Calculated properties

Crystal  Space group  Method  Bulk modulus [GPa]
Ni2SmAs2  P4/nmm  DFT-r2SCAN  132
Pt2IrMg6  P-3m1  DFT-r2SCAN  86
C4H7CuNO5  P2_1/c  r2SCAN+rVV10  24
Mo2BeCN2  R3m  DFT-r2SCAN  310
Al6Zr  Fm-3m  DFT-HSE06  91
RbHI2  I4/mcm  vdW-DF-cx  10
Au2Mn  I4/mmm  DFT-r2SCAN  130
In5FeZr6  Immm  DFT-PBEsol  106
SnInCu  F-43m  DFT-r2SCAN  73
Zr6Au16Al7  Fm-3m  DFT-r2SCAN  143
Al2SbBi  P-4m2  DFT-PBEsol  48
GaIn2Ca8  C2/m  DFT-r2SCAN  28